Calculated properties

We ran r2SCAN meta-GGA on LaMg₂SnN in P4/mmm and found that its energy above hull (E_hull) is 96 meV atom⁻¹, its cohesive energy is 3.85 eV per atom, its density of states at the Fermi level is 0.07 per eV per atom, its γ_band is 0.80 mJ/(mol K²), its density is 5.13 g/cm3 and its heat of formation with spin-orbit effects included is -0.769 eV per atom.
When MgLaNi₂Ga₂ in P3̄m1 is calculated with PBEsol+DMFT, the coefficient of the T-linear term in the electronic heat capacity is 9.744 mJ/(mol K²).
We ran DFT (PBEsol) on LaCoAl₆ in P4/mmm and found that its minimum optical phonon frequency ω_min at the Γ point (imaginary modes negative) is 87.04 cm⁻¹, its average linear thermal expansion coefficient at 300 K is 10.99 ×10⁻⁶ K⁻¹, its Grüneisen parameter at 300 K is 1.472, its C_P(T = 300 K) is 183.12 J/(mol K) and its S_298.15 is 213.60 J/(mol K).
We ran PBEsol+DMFT on Ni₃Au₄ in I4/mmm (+2.4% strain applied along the [100] axis) and found that its coefficient of the T-linear term in the electronic heat capacity is 35.812 mJ/(mol K²).
When V₂Si in Pnma is calculated with r2SCAN meta-GGA, the energy above hull (E_hull) is 98 meV atom⁻¹, the cohesive energy is 5.16 eV per atom, the density of states at the Fermi level is 0.51 per eV per atom, the γ_band is 3.60 mJ/(mol K²) and the density is 5.58 g/cm3. As measured, V2Si (phase not stated) has a density of 5.48 g/cm³ (288 to 298 K).
We ran PBEsol+DMFT on Fe₂NiB in I4̄ and found that its coefficient of the T-linear term in the electronic heat capacity is 66.12 mJ/(mol K²).
We ran PBEsol+DMFT on V₃C₂N in C2/m and found that its coefficient of the T-linear term in the electronic heat capacity is 11.634 mJ/(mol K²).
When ErNiGe₂ in Immm is calculated with r2SCAN meta-GGA, the energy above hull (E_hull) is 0.0 meV atom⁻¹, the density of states at the Fermi level is 0.35 per eV per atom, the γ_band is 3.28 mJ/(mol K²) and the density is 9.01 g/cm3.
We ran r2SCAN meta-GGA on Ba3NbF10 in Cmcm and found that its C_V at 50 K is 74 J/(mol K), its C_V at 100 K is 167 J/(mol K), its C_V at 200 K is 269 J/(mol K), its C_V at 298 K is 307 J/(mol K), its C_V at 600 K is 337 J/(mol K) and its C_V at 1000 K is 344 J/(mol K).
When BaPd₃Si₂ in C2/m is calculated with r2SCAN meta-GGA, the energy above hull (E_hull) is 60 meV atom⁻¹, the cohesive energy is 4.64 eV per atom, the density of states at the Fermi level is 0.43 per eV per atom, the γ_band is 6.06 mJ/(mol K²) and the density is 7.44 g/cm3.
When MgHf₂Sn in P4/mmm is calculated with r2SCAN meta-GGA, the minimum optical phonon frequency ω_min at the Γ point (imaginary modes negative) is 123.8 cm⁻¹, the average linear thermal expansion coefficient at 300 K is 9.748 ×10⁻⁶ K⁻¹, the Grüneisen parameter at 300 K is 1.508, the C_P(T = 300 K) is 98.28 J/(mol K) and the S_298.15 is 150.40 J/(mol K).
When YNb2Ni9 in R-3m is calculated with r2SCAN meta-GGA, the energy above hull (E_hull) is 67 meV atom⁻¹, the cohesive energy is 5.14 eV per atom, the density of states at the Fermi level is 0.93 per eV per atom, the γ_band is 26.3 mJ/(mol K²) and the density is 8.63 g/cm3.
When Mg17PtAl11 in Cm is calculated with r2SCAN meta-GGA, the energy above hull (E_hull) is 16 meV atom⁻¹, the cohesive energy is 2.67 eV per atom, the density of states at the Fermi level is 0.34 per eV per atom, the γ_band is 23.5 mJ/(mol K²), the density is 2.68 g/cm3 and the heat of formation with spin-orbit effects included is -0.107 eV per atom.
When LaTeF in P6₃/mmc is calculated with r2SCAN meta-GGA, the lattice vibrational entropy at 50 K is 14.4 J/(mol K), the lattice vibrational entropy at 100 K is 42.0 J/(mol K), the lattice vibrational entropy at 200 K is 83.7 J/(mol K), the lattice vibrational entropy at 298 K is 111.3 J/(mol K), the lattice vibrational entropy at 600 K is 162.3 J/(mol K) and the lattice vibrational entropy at 1000 K is 200.1 J/(mol K).
We ran r2SCAN, harmonic on Ti2CSb in P63/mmc and found that its first phonon band gap edge ratio from r2SCAN (upper/lower, 1 when there is no gap) is 1.59, its zero-point vibrational energy (ZPVE) from the r2SCAN meta-GGA is 53.5 meV atom⁻¹ and its r2SCAN vibrational entropy at 298 K is 94.0 J/(mol K).
When Mg₃Hf₂In₃ in Pmmm is calculated with r2SCAN meta-GGA, the energy above hull (E_hull) is 5 meV atom⁻¹, the cohesive energy is 3.32 eV per atom, the density of states at the Fermi level is 0.35 per eV per atom, the γ_band is 6.64 mJ/(mol K²), the density is 7.64 g/cm3 and the heat of formation with spin-orbit effects included is -0.189 eV per atom.
We ran PBEsol+DMFT on Ti₆NO₂ in P3̄1m and found that its coefficient of the T-linear term in the electronic heat capacity is 17.847 mJ/(mol K²).
When Nb₂Mn₃Si in P6₃/mmc is calculated with r2SCAN meta-GGA, the energy above hull (E_hull) is 21 meV atom⁻¹, the cohesive energy is 4.85 eV per atom, the density of states at the Fermi level is 0.83 per eV per atom, the γ_band is 11.76 mJ/(mol K²) and the density is 7.67 g/cm3.
We ran r2SCAN meta-GGA on Eu₅Pb₃ in I4/mcm and found that its energy above hull (E_hull) is 0.0 meV atom⁻¹, its cohesive energy is 3.12 eV per atom, its density of states at the Fermi level is 1.47 per eV per atom, its γ_band is 27.68 mJ/(mol K²), its density is 8.51 g/cm3 and its heat of formation with spin-orbit effects included is -0.734 eV per atom. Experimentally, it has a density of 8.35 g/cm³ (W5Si3 type).
We ran r2SCAN meta-GGA on SrYAu₂Ge₂ in P3̄m1 and found that its energy above hull (E_hull) is 8 meV atom⁻¹, its cohesive energy is 4.25 eV per atom, its density of states at the Fermi level is 0.68 per eV per atom, its γ_band is 9.66 mJ/(mol K²), its density is 8.49 g/cm3 and its heat of formation with spin-orbit effects included is -0.848 eV per atom.
When LiInMo2O8 in C2/c is calculated with r2SCAN meta-GGA, the C_V at 50 K is 28 J/(mol K), the C_V at 100 K is 89 J/(mol K), the C_V at 200 K is 175 J/(mol K), the C_V at 298 K is 221 J/(mol K), the C_V at 600 K is 274 J/(mol K) and the C_V at 1000 K is 289 J/(mol K).
We ran r2SCAN meta-GGA on ScZrCoGe₂ in C2/m and found that its energy above hull (E_hull) is 5 meV atom⁻¹, its cohesive energy is 5.20 eV per atom, its density of states at the Fermi level is 0.40 per eV per atom, its γ_band is 4.70 mJ/(mol K²) and its density is 6.71 g/cm3.
When Pa₃Te in Pm3̄m (at: R) is calculated with PBEsol, harmonic, the ω_upper/ω_lower for the first phonon band gap (PBEsol, 1 if none) is 1.11, the PBEsol zero-point energy is 20.9 meV atom⁻¹, the harmonic lattice entropy at 298 K from PBEsol phonons is 167.2 J/(mol K) and the lowest phonon frequency at the R point (PBEsol, imaginary frequencies given as negative) is 24 cm⁻¹.
We ran r2SCAN meta-GGA on BaCa₄Rh₂ in Ima2 and found that its energy above hull (E_hull) is 86 meV atom⁻¹, its cohesive energy is 3.26 eV per atom, its density of states at the Fermi level is 0.58 per eV per atom, its γ_band is 9.52 mJ/(mol K²) and its density is 3.69 g/cm3.
We ran PET-MAD, harmonic, at constant volume, on a structure that the potential relaxed and DFT didn't on Pt₃S₂ in Pmmm and found that its lattice specific heat C_v at 298 K (harmonic phonons, ML potential) is 111.0 J/(mol K).
We ran r2SCAN meta-GGA on V₈Ga in Fmmm and found that its energy above hull (E_hull) is 41 meV atom⁻¹, its cohesive energy is 4.56 eV per atom, its density of states at the Fermi level is 1.01 per eV per atom, its γ_band is 21.42 mJ/(mol K²) and its density is 6.47 g/cm3.
When NiPtGe in P4/nmm is calculated with r2SCAN meta-GGA, the energy above hull (E_hull) is 0.0 meV atom⁻¹, the cohesive energy is 5.11 eV per atom, the density of states at the Fermi level is 0.13 per eV per atom, the γ_band is 0.93 mJ/(mol K²), the density is 13.31 g/cm3 and the heat of formation with spin-orbit effects included is -0.345 eV per atom.
When Sc₃Zr₃MnAs₂ in P6̄2m is calculated with r2SCAN meta-GGA, the energy above hull (E_hull) is 76 meV atom⁻¹, the cohesive energy is 4.93 eV per atom, the density of states at the Fermi level is 0.87 per eV per atom, the γ_band is 18.45 mJ/(mol K²) and the density is 5.55 g/cm3.
We ran r2SCAN meta-GGA on ScPd₇Si₂ in I4/mmm and found that its energy above hull (E_hull) is 22 meV atom⁻¹, its cohesive energy is 4.98 eV per atom, its density of states at the Fermi level is 0.27 per eV per atom, its γ_band is 6.5 mJ/(mol K²) and its density is 9.10 g/cm3.
We ran r2SCAN meta-GGA on SnNbS₂ in P6₃/mmc and found that its C_V at 50 K is 26.8 J/(mol K), its C_V at 100 K is 50.8 J/(mol K), its C_V at 200 K is 78.8 J/(mol K), its C_V at 298 K is 89.2 J/(mol K), its C_V at 600 K is 96.8 J/(mol K) and its C_V at 1000 K is 98.8 J/(mol K).
When Cu₂Al₃ in which platinum replaces 2 of 8 copper atoms is calculated with r2SCAN meta-GGA, the reaction volume change ΔV/V_0 (elements → compound) is 3.13 %, the enthalpy of formation from the elements is -0.429 eV/atom and the signed distance to the convex hull of competing phases (negative if stable) is 0.0074 eV/atom.
When LaCoSi₂ in Cmcm is calculated with PBEsol+DMFT, the coefficient of the T-linear term in the electronic heat capacity is 12.796 mJ/(mol K²).